According to r²SCAN, tetragonal Zr2NiAl8 [P4/mmm] has a field gradient Vzz (Zr) of -1.31 ×10²¹ V/m², a field gradient's asymmetry (Zr) of 0.00, a quadrupole coupling size (Zr) of 5.57 MHz, a highest NQR line (Zr) of 1.67 MHz, a field gradient Vzz (Ni) of 2.16 ×10²¹ V/m² and a field gradient's asymmetry (Ni) of 0.00.

At the BEEF-vdW level, Hf3SSeTe4 [P3m1] shows a volume of 30.4 Å³/atom.

According to GGA-PBEsol, monoclinic Fe3CoPt2Ni6 [Pm] has a density of states within about 0.4 eV of the Fermi level of 1.110 states/eV per atom, a spin polarisation near the Fermi level of -36.08 %, a largest spin moment on one atom of 2.743 μB and an energy of mixing from FePtNi2 and FeCoNi2 in the Pm structure of 7.116 meV/atom.

At the r²SCAN level, orthorhombic Y2NiPd [Pmn2_1] shows a volume of 21.2 Å³/atom.

According to r2SCAN+rVV10, orthorhombic Cs2MgGeTe4 [Fddd] has a lattice thermal conductivity along a at 300 K by the Boltzmann equation in r2SCAN of 0.64 W/(m K), a lattice thermal conductivity along b at 300 K by the Boltzmann equation in r2SCAN of 0.33 W/(m K), a lattice thermal conductivity along c at 300 K by the Boltzmann equation in r2SCAN of 0.30 W/(m K), a free path beyond which half of the heat is carried at 300 K by the Boltzmann equation in r2SCAN of 8.2 nm, a mean lattice thermal conductivity with one isotope of each element at 300 K by the Boltzmann equation in r2SCAN of 0.43 W/(m K) and a share of the heat-carrying phonons' scattering that is by four-phonon collisions at 300 K by the Boltzmann equation in r2SCAN of 14.8 %.

At the r2SCAN+rVV10 level, CaSnF6(01-12) grown on CaP(10-10) shows a work of separation of 1.37 J/m², a shortest distance across of 2.13 Å and an interface dipole of 0.34 eV.

At the r²SCAN level, orthorhombic Ca3SnF2 (110) [Pnma] shows a surface energy of 0.65 J/m2.

According to r²SCAN, tetragonal SrPtN [P4/mmm] has a calculated band gap with spin-orbit coupling of 0.00 eV.

According to r²SCAN, cubic CoAsS [P2_13] (temperature: 600 K) has a median free path (heat carriers) of 42 nm, a median speed (heat carriers) of 3.7 km/s and a median lifetime (heat carriers) of 11 ps.

At the r2SCAN+rVV10 with HSE06 band edges level, S_W in hexagonal WSeS [P-6m2] (Wyckoff 1d, x = 1/3, y = 2/3, z = 0.5) shows a zero phonon line (hole capture at charge -1) of 0.99 eV, a relaxation energy (hole capture at charge -1) of 0.03 eV, an emission peak if radiative (hole capture at charge -1) of 0.96 eV and an emission width at 300 K (hole capture at charge -1) of 0.09 eV.

At the r2SCAN+rVV10, without spin-orbit coupling, averaged at 300 K, over all directions level, triclinic SrCaTbBiO6 [P-1] shows a mean hole mass of 3.24 mₑ.

According to GGA-PBEsol, tetragonal BaCaAg2Te2F2 [P4mm] (at p = 1 GPa) has a calculated band gap of 1.38 eV.